First-principles data

DFT-r2SCAN predicts that Ti₂MoAu (space group #225) has an average volume per atom of 16 Å3/atom.

DFT-PBE predicts that BaAl4 (space group I4/mmm) has an electronic DOS in a window of about ±0.2 eV centered on the Fermi energy of 0.267 states/eV per atom.

DFT-r2SCAN predicts that Ti₂Cu₅In (space group #166) has a bulk modulus B of 144 GPa.

DFT-r2SCAN gives the (110) face of LuPt₂ (space group #227) a γ_surf of 1.6 J/m^2.

optB88-vdW predicts that the (0001) face of FeCo₂ (space group #164) (18.5 Å film) has a magnetic moment of 1.9 μB per atom.

DFT-HSE06 gives fergusonite LuNbO4 (space group C2/c) a calculated E_gap of 5.2 eV.

DFT-HSE06 gives WRuSn (space group #216) a calculated lowest direct bandgap of 1.13 eV.

PBE+D3(BJ) gives an isolated sheet of antimony(III) telluride (Sb₂Te₃) (space group #62) (2 layers) a cleavage energy of 0.6 J/m^2.

r²SCAN+rVV10 predicts that LaBiPo (space group #129) has a calculated density of 9.15 g/cm³, a formation energy ΔEcp relative to the most competing phases of -92 meV atom⁻¹, a crystal binding energy relative to isolated atoms of 4.32 eV per atom and a density of states at the Fermi level of 0.23 per eV per atom.

HSE06@PBE predicts that the (100) face of SnSi₂Ge₃ (space group #31) (8.2 Å film, hydrogen-capped) has a calculated E_gap of 1.9 eV.

rev-vdW-DF2 gives Cu2O (space group Pn-3m) (-1.5% biaxial strain in the (001) plane, other dimensions held) an electron effective mass of 0.95 m_e. Experimentally, unstrained Cu2O (cuprite, Pn-3m) has an electron mass of 0.99 m_e (polaron mass, before polaron correction).

DFT-PBE predicts that manganese chloride (MnCl₂) (space group #2) has a calculated density of 3.03 g/cm³, a formation energy ΔEcp relative to the most competing phases of 23 meV atom⁻¹ and a crystal binding energy relative to isolated atoms of 3.35 eV per atom. In the lab, MnCl2 (C19, R-3m) shows a density of 2.977 g/cm³. In the lab, MnCl2 (R-3m) shows a cohesive energy of 3.5 eV per atom (heats of formation).